Calculated properties

According to PBEsol, the (001) MnAl2Ge surface in Cmcm (film 3.9 angstroms in thickness) has a mean distance to the nearest neighbour of 2.462 Å, a distance between the film's outermost nuclei of 2.602 Å and a shortest distance between two atoms of 2.379 Å.
At the rVV10 level, TaMo3S8 in Imm2 shows a formation energy of -1.01 eV per atom.
At the PET-OMat-S (machine-learned potential) level, ReWCr10 in P-1 ((001) biaxial strain, ε = +2%) shows a volume of 12.6 Å³ per atom.
At the r2SCAN+rVV10 level, C8H2I3NO4Pb in P31 shows an electrons per atom (filled shells, O 2p) of 4.7, a band centre from the valence band top (filled shells, O 2p) of -4.03 eV, an electrons per atom (filled shells, N 2p) of 4.0, a band centre from the valence band top (filled shells, N 2p) of -5.86 eV, an electrons per atom (filled shells, H 1s) of 0.5 and a band centre from the valence band top (filled shells, H 1s) of -7.67 eV.